DFT results

r2SCAN meta-GGA gives TaCrAlC (#186) a ρ × λ (worst axis) of 51.9 ×10⁻¹⁶ Ω m².
r2SCAN meta-GGA predicts that La3Ir2Al4 (#12) has a ρ × λ (worst axis) of 30.0 ×10⁻¹⁶ Ω m².